Simulation summary

r2SCAN meta-GGA gives Rh2NiCu4 in I4/mmm, No. 139 a unit-cell volume (14 atoms) of 187.9 Å³ and a volume per atom of 13.42 Å³.

PBE+D3 gives ZnGa2Te4 in Fmm2, No. 42 a unit-cell volume of 843.6 Å³ and a number of formula units Z of 4.

vdW-DF gives TlRbLi2Te2 in P4mm, No. 99 a unit-cell volume (Z = 1) of 199.8 Å³.

DFT (PBEsol) predicts that NiCu3 in I4/mmm, No. 139 has a unit-cell volume of 88.18 Å³, a number of formula units Z of 2 and a volume per atom of 11.02 Å³.

SCAN predicts that L12 TaCo3 in Pm-3m, No. 221 has a unit-cell volume (4 atoms) of 45.97 Å³.

r2SCAN meta-GGA predicts that CaV2O6 in C2/m, No. 12 has a unit-cell volume of 256.0 Å³ and a number of formula units Z of 2.

r²SCAN+rVV10 gives Na2YScTe4 in P-3m1, No. 164 a unit-cell volume of 239.6 Å³ and a number of atoms in the cell of 8.

r2SCAN meta-GGA predicts that CaMg2 in Fd-3m, No. 227 has a unit-cell volume of 679.2 Å³, a number of formula units Z of 8 and a volume per atom of 28.30 Å³.

EAM (force field) predicts that Fe3Pt2Pd3Ag4 in P2/m, No. 10 (remark: not the ground state) has a unit-cell volume (Z = 1) of 174.7 Å³.

rVV10 gives LiH2I in Pmmn a unit-cell volume of 161.9 Å³ and a number of formula units Z of 2.

r²SCAN+rVV10 gives MgAl2Se4 in R-3m, No. 166 a unit-cell volume (hexagonal axes, Z = 3) of 501.9 Å³.

PET-OMAD-S (machine-learned potential) predicts that RbKTiCl6 in F-43m has a unit-cell volume of 947.5 Å³ and a number of atoms in the cell of 36.